1. Pnma BiCuS2(001) on R-3m Sr2NI(10-14): r2SCAN+rVV10 with HSE06 band edges conduction-band offset (BiCuS2 minus Sr2NI) -1.64 eV
2. aluminum phosphide (100) (F-43m)/gallium phosphide (100) (F-43m), coincidence cell 2: r2SCAN+rVV10 with dielectric-dependent hybrid r2SCAN band edges (remark: this method missed its lab check) conduction-band offset (AlP minus GaP) -0.47 eV
3. beryllium telluride (110) (F-43m)/gallium phosphide (110) (F-43m): r2SCAN+rVV10 with HSE06 band edges (remark: this method missed its lab check) conduction-band offset (BeTe minus GaP) 0.51 eV
4. zinc selenide (110) (F-43m)/zinc sulfide (110) (F-43m): HSE06 (remark: this method missed its lab check) conduction-band offset (ZnSe minus ZnS) -0.34 eV